DFT results

RbSb (P212121) | MS2 | unit-cell volume: 688.5 Å³ | number of formula units Z: 8 | volume per atom: 43.03 Å³
FeHfZr2 (P4/mmm) | DFT-LDA | unit cell volume: 71.56 Å³ | number of formula units Z: 1 | volume per atom: 17.89 Å³
AgK5O2Po (P4/mmm) | optB88-vdW | cell volume: 273.3 Å³ | number of atoms in the cell: 9
SiTi5 (P-62m) | r²SCAN | unit-cell volume: 96.90 Å³ | number of atoms in the cell: 6 | volume per atom: 16.15 Å³
AsOTa (P21/c) | TM | unit cell volume: 183.1 Å³ | number of formula units Z: 4 | volume per atom: 15.26 Å³
AlBNP (P3m1) | PBE+D3 | volume of the unit cell (4 atoms): 45.73 Å³
C5Si3W2 (Imm2) | GGA-PBEsol | unit-cell volume (Z = 2): 228.3 Å³ | volume per atom: 11.41 Å³
HgSe3TeZn3 (P3m1) | Stillinger-Weber (force field) | unit cell volume: 201.3 Å³ | number of formula units Z: 1 | volume per atom: 25.16 Å³
FeNiPt (P1) | GGA-PBE | conventional cell volume: 78.24 Å³ | number of atoms in the cell: 6 | volume per atom: 13.04 Å³
C2SiV4 (Cmcm) | r²SCAN | conventional cell volume: 303.8 Å³ | number of atoms in the cell: 28
MoPH (P-6m2) | GGA-PBE | conventional cell volume (6 atoms): 67.67 Å³
tetrahedrite Cu12S13Sb4 | GGA-PBE | unit-cell volume: 1122 Å³ | number of formula units Z: 2
SrNiSe3 (P63mc) | OFR2 | cell volume (10 atoms): 223.2 Å³ | volume per atom: 22.32 Å³
AlGaN2 (P3m1) | r²SCAN | unit cell volume (4 atoms): 43.58 Å³ | volume per atom: 10.90 Å³
A15 Nb3Te | AM05 | unit cell volume: 143.5 Å³ | number of formula units Z: 2 | volume per atom: 17.94 Å³
Zr6WPt (I4/mmm) | HSE | unit cell volume (Z = 2): 330.4 Å³